Simulation summary

According to r²SCAN, quasi-harmonic to first order, at constant pressure, with the electrons' part, if any, tristrontium magnesium disilicate (Sr3MgSi2O8) in C2/c has a CP (r²SCAN, T = 300 K) of 262 J/(mol K).

When Cu3Sn (phase not stated) is measured, the heat capacity is 101 J/(mol K) (298 K). According to r²SCAN, quasi-harmonic to first order, at constant pressure, with the electrons' part, if any, Cu3Sn in P6_3/mmc has a CP (r²SCAN, T = 300 K) of 100.8 J/(mol K).

In experiments on MoS2 (P63/mmc), the heat capacity is 15.19 cal/(mol K) (hexagonal). According to r²SCAN+rVV10, quasi-harmonic to first order, at constant pressure, with the electrons' part, if any, molybdenum disulfide (MoS2) in P6_3/mmc (remark: relaxed again to a volume 9% larger than its try's) has a CP (r²SCAN, T = 300 K) of 62.7 J/(mol K).

According to r²SCAN, quasi-harmonic to first order, at constant pressure, with the electrons' part, if any, ScTi3N4 in Cmmm has a CP (r²SCAN, T = 300 K) of 152.0 J/(mol K).

At the r²SCAN+rVV10, quasi-harmonic to first order, at constant pressure, with the electrons' part, if any level, Ca4LaTe5 in I4/mmm shows a CP (r²SCAN, T = 300 K) of 247 J/(mol K).

At the r²SCAN, quasi-harmonic to first order, at constant pressure, with the electrons' part, if any level, ordered ScSe0.75S0.25 in R-3m shows a CP (r²SCAN, T = 300 K) of 48.4 J/(mol K).

At the r²SCAN+rVV10, quasi-harmonic to first order, at constant pressure, with the electrons' part, if any level, RbNa2Bi in Fm-3m shows a CP (r²SCAN, T = 300 K) of 103.2 J/(mol K).

According to r²SCAN, quasi-harmonic to first order, at constant pressure, with the electrons' part, if any, Mg3HfNi8Ga4 in P-6m2 has a CP (r²SCAN, T = 300 K) of 384 J/(mol K).

At the r²SCAN, quasi-harmonic to first order, at constant pressure, with the electrons' part, if any level, TiNb2C2 in R-3m shows a CP (r²SCAN, T = 300 K) of 95.0 J/(mol K).

According to r²SCAN, quasi-harmonic to first order, at constant pressure, with the electrons' part, if any, Ca2LaSi4 in Immm has a CP (r²SCAN, T = 300 K) of 164.5 J/(mol K).

At the r²SCAN, quasi-harmonic to first order, at constant pressure, with the electrons' part, if any level, TaNb3Be4B4 in P-6m2 shows a CP (r²SCAN, T = 300 K) of 196 J/(mol K).

According to r²SCAN+rVV10, quasi-harmonic to first order, at constant pressure, with the electrons' part, if any, Li2BeMo2Si3N8 in P63/mmc has a CP (r²SCAN, T = 300 K) of 240 J/(mol K).

At the r²SCAN, quasi-harmonic to first order, at constant pressure, with the electrons' part, if any level, Zr2Mo2C3 in C2/m shows a CP (r²SCAN, T = 300 K) of 135.8 J/(mol K).

At the r²SCAN, quasi-harmonic to first order, at constant pressure, with the electrons' part, if any level, Zr3Cu4Si4 in Immm shows a CP (r²SCAN, T = 300 K) of 255 J/(mol K).

According to r²SCAN, quasi-harmonic to first order, at constant pressure, with the electrons' part, if any, sodium tetratitanate (Na2Ti4O9) in C2/m has a CP (r²SCAN, T = 300 K) of 290 J/(mol K).

At the r²SCAN, quasi-harmonic to first order, at constant pressure, with the electrons' part, if any level, LuScO2 in R-3m shows a CP (r²SCAN, T = 300 K) of 84.4 J/(mol K).

At the r²SCAN, quasi-harmonic to first order, at constant pressure, with the electrons' part, if any level, LaTi4Se8 in R-3m shows a CP (r²SCAN, T = 300 K) of 318 J/(mol K).

At the r²SCAN, quasi-harmonic to first order, at constant pressure, with the electrons' part, if any level, ordered Hf0.25Zr0.75N in P-3m1 shows a CP (r²SCAN, T = 300 K) of 39.2 J/(mol K).

At the r²SCAN, quasi-harmonic to first order, at constant pressure, with the electrons' part, if any level, Sc2Hf2N3 in C2/m shows a CP (r²SCAN, T = 300 K) of 141.4 J/(mol K).

According to r²SCAN, quasi-harmonic to first order, at constant pressure, with the electrons' part, if any, LaOsSi2 in P21/m has a CP (r²SCAN, T = 300 K) of 91.6 J/(mol K).

At the r²SCAN, quasi-harmonic to first order, at constant pressure, with the electrons' part, if any level, Zn2Ge3O8 in P4_332 shows a CP (r²SCAN, T = 300 K) of 234 J/(mol K).

At the r²SCAN, quasi-harmonic to first order, at constant pressure, with the electrons' part, if any level, Y2Cu3Ga5 in Ibam shows a CP (r²SCAN, T = 300 K) of 246 J/(mol K).

At the r²SCAN, quasi-harmonic to first order, at constant pressure, with the electrons' part, if any level, Cu3Au-type MnNi3 shows a CP (r²SCAN, T = 300 K) of 94.4 J/(mol K).

As measured, HfN (Fm-3m) has a heat capacity of 39.4 J/(mol K) (298.15 K). According to r²SCAN, quasi-harmonic to first order, at constant pressure, with the electrons' part, if any, rock-salt HfN in Fm-3m has a CP (r²SCAN, T = 300 K) of 41.0 J/(mol K).